Task: estimate the r²SCAN result for Cu3Se2Cl (Cc, No. 9).
Answer: EFG tensor eigenvalue Vzz for Cl 0.64 ×10²¹ V/m², ηQ(Cl) 0.88, absolute value of the nuclear quadrupole coupling constant of chlorine 1.27 MHz and maximum chlorine nuclear quadrupole resonance (NQR) frequency 0.713 MHz